Calculated properties

[r²SCAN+rVV10] KPdNpSe3 (Cmcm): states at the Fermi level = 0.42 per eV per atom
[DFT-PBEsol] Hg2Mg3S4Se (I-4m2): elastic constant C13 = 49.78 GPa, elastic constant C33 = 63.87 GPa, elastic constant C44 = 23.65 GPa, Poisson's ratio (Hill average) = 0.368, longitudinal speed of sound in a polycrystal = 4.099 km/s, transverse speed of sound in a polycrystal = 1.872 km/s
[G0W0+BSE] Cd2V2O7 (C2/m): binding energy of the lowest direct exciton = 1.329 eV, energy of the lowest bright exciton = 3.276 eV, refractive index at 589 nm with excitons = 2.126
[r²SCAN+rVV10] BaFeSi (Cmcm): exfoliation energy = 37.4 meV/Å², exfoliation energy = 107 meV/atom, exfoliation energy from a better stacking = 40.9 meV/Å², layer states at Fermi level = 0.68 per eV per atom, layer work function = 2.68 eV
[DFT-r2SCAN] Sc3Hf2NbN6 (C2/m, No. 12): mean Bader basin volume (Sc) = 8.7 Å³, mean Bader basin volume (Hf) = 10.6 Å³, mean Bader basin volume (Nb) = 11.9 Å³, mean Bader basin volume (N) = 12.7 Å³
[DFT-HSE06] CuMg2InS4 (I-42m), Mg on Cu's site (remark: further charges may be stable): transition level above valence band (+1/0) = 2.35 eV, transition level below conduction band (+1/0) = 0.05 eV
[DFT-r2SCAN] Ca2Pd9Ga3 (C2/c): electrons per atom (filled shells, Pd 4d) = 9.4, band centre from the Fermi level (filled shells, Pd 4d) = -2.94 eV, electrons per atom (filled shells, Ga 4s) = 1.2, band centre from the Fermi level (filled shells, Ga 4s) = -6.99 eV, electrons per atom (filled shells, Ga 4p) = 2.2, band centre from the Fermi level (filled shells, Ga 4p) = -3.50 eV
[DFT-HSE06] GaB2Sb3 (Imm2): calculated band gap = 0.57 eV
[DFT-r2SCAN] MgRh2Zn8 (C2/m): reflectance (450 nm) = 53 %, reflectance (550 nm) = 55 %, reflectance (633 nm) = 61 %, reflectance (650 nm) = 62 %
[PET-OMAD-S (machine-learned potential)] Ga3Al2As4Sb (R3m): shear modulus (Hill average) = 34.23 GPa, Young's modulus (Hill average) = 86.29 GPa, elastic constant C11 = 111.7 GPa, elastic constant C12 = 36.94 GPa, elastic constant C13 = 30.49 GPa, elastic constant C33 = 121.2 GPa
[r²SCAN+rVV10] R-3m PdCoO2(01-12) on Im-3m Li(110): work of separation = 2.58 J/m², shortest distance across = 1.91 Å, contact potential = 1.86 eV
[Meep, on r²SCAN+U with the gap of HSE06] hexagonal FeInO3 (P63/mmc, No. 194): wire-grid extinction ratio at 365 nm = 1.6 dB, wire-grid transmittance at 365 nm = 93 %